Computed values

* Be2 S1 Se2 Zn1 (space group Cmc21): vdW-DF3-opt2 cell volume 428.1 Å³, number of formula units Z 4
* La2 O6 Pd1 Si1 (space group Pnma): r2SCAN+rVV10 unit cell volume (Z = 4) 543.2 Å³
* C3 Hf2 Ti1 (space group P-3m1): r²SCAN volume of the conventional unit cell (Z = 1) 70.36 Å³
* Cd1 Pb1 Sb4 Sn2 (space group I-4): PET-OMat-S (machine-learned potential) unit cell volume (16 atoms) 627.2 Å³
* Al1 As3 Ga1 In1 (space group P3m1): GFN1-xTB (tight binding) unit cell volume (6 atoms) 143.1 Å³
* CaPdSnGe (space group R3m): GGA-PBEsol unit-cell volume (hexagonal axes) 274.9 Å³, number of formula units Z 3
* Si3Ge5 (space group P3m1): PET-OMat-S (machine-learned potential) volume of the conventional unit cell 179.3 Å³, number of formula units Z 1
* Ca2YAgAu2In3 (space group Amm2): r²SCAN unit cell volume 419.9 Å³, number of atoms in the cell 18